DFT results

Formula; Space group; Case; Method; Remark; Result
Zr3PdPt2Zn3; P-62m; -; r2SCAN; -; "ε1 at 633 nm 2.8; ε″(633 nm) 26"
orthorhombic V2SrO5; Pmmn; evaluated at temperature T = 300 K; r2SCAN+U; -; "lattice contribution to the thermal conductivity parallel to a 10 W/m·K; κL,b 7.1 W/m·K; c-axis lattice thermal conductivity 4.6 W/m·K"
rhombohedral YLaP2(11-20) surface; R-3m; film thickness 10.2 Å; vdW-DF-C09; -; DOS within ~0.2 eV of EF 0.332 states/eV per atom
inverse spinel SnZn2O4; Imma; Li incorporated on the Zn sublattice, 4c (0.25, 0.25, 0.25); DD-RSH-CAM; further charges may be stable; "ε(−1/+1) − Ev 1.17 eV; Ec − ε(−1/+1) 3.14 eV"
orthorhombic TiHfRbN3; Cmcm; -; r2SCAN; -; formation enthalpy -1.44 eV/atom
PdTeO3; C2/m; -; r2SCAN+rVV10; -; "mh at 5° to [100] 0.60 mₑ; hole effective mass along the b axis 3.4 mₑ; hole effective mass at 5° from the c* axis 11 mₑ"
orthorhombic MnRaF5; P212121; -; r2SCAN+U; -; "formation energy relative to the convex hull 0.0 meV/atom; D_calc 5.93 g/cm³; DFT+SOC formation energy -3.426 eV/atom"
orthorhombic Ba2SiAs3; Cmce; -; r2SCAN+rVV10; -; "plasma energy ħω_p 2.62 eV; RMS Fermi velocity 4.81 ×10⁵ m/s; ρ0 × λ 39.1 ×10⁻¹⁶ Ω m²; minimum plasma frequency 0.95 eV; ωp,max 4.17 eV; ρλ product along the best axis 17.6 ×10⁻¹⁶ Ω m²"
LiCuRuBr6; R3; -; B3LYP; -; net spin moment 0.22 μB per atom
tetragonal Ga3Ag3SiSe8; P-4; -; r2SCAN+rVV10 and r2SCAN; -; "C11 69.9 GPa; C12 38.2 GPa; C13 44.8 GPa; C33 60.0 GPa; C44 19.9 GPa; C66 22.7 GPa"
monoclinic Sn4Bi2Se7; C2/m; -; r2SCAN+rVV10; -; ρλ along the worst axis 483 ×10⁻¹⁶ Ω m²
monoclinic In5Bi3S12; C2/m; antisite In on the Bi sublattice, lattice site 4i, frac. coords [0.45, 0, 0.29]; r2SCAN with HSE06 band edges; further charges may be stable; PL FWHM (300 K, hole capture, initial charge -2) 0.37 eV